* BaPt4As6 (C2/c): r2SCAN with spin–orbit coupling (remark: The undoped crystal's own electrons and holes change the coefficient by 10 μV/K or more up to 10¹⁸ per cm³ at 600 K and up to 10¹⁹ at 900 K, and the second set's often at heavier doping and lower temperature too. Those values, of which some even have their sign reversed, hang on the gap, and on giving electrons and holes the same relaxation time. r2SCAN usually makes a gap too narrow. HSE06 gives these bands a gap of 0.64 eV) equilibrium electron-hole pair density of the undoped crystal at 300 K 2.6e+15 cm^-3, equilibrium electron-hole pair density of the undoped crystal at 600 K 6.5e+17 cm^-3, equilibrium electron-hole pair density of the undoped crystal at 900 K 6.2e+18 cm^-3
* AuBi₂Sn₃Sr₃ (P6̄2m, no. 189): r2SCAN+rVV10 electric field gradient V_zz at Bi -70.2 ×10²¹ V/m², EFG asymmetry parameter η at the Bi site 0.00, modulus of the bismuth nuclear quadrupole coupling e²Qq/h 716 MHz, highest ν_NQR(Bi) 119 MHz
* MgSb2S4 (C2/m), 121Sb Mössbauer spectrum: r2SCAN+rVV10 Sb IS vs. InSb -5.86 mm/s, nuclear quadrupole coupling constant of antimony 10.14 mm/s, electric field gradient V_zz at Sb -23.1 ×10²¹ V/m², EFG asymmetry parameter η at the Sb site 0.11
* Ag₂F₃O (P1̄, no. 2): r2SCAN+rVV10 number of electrons in occupied 4d states per Ag atom 9.6, DOS-weighted average of E − E_VBM over occupied Ag 4d states -2.30 eV, number of electrons in occupied 2p states per O atom 3.8, DOS-weighted average of E − E_VBM over occupied O 2p states -5.79 eV, number of electrons in occupied 2p states per F atom 5.7, DOS-weighted average of E − E_VBM over occupied F 2p states -3.82 eV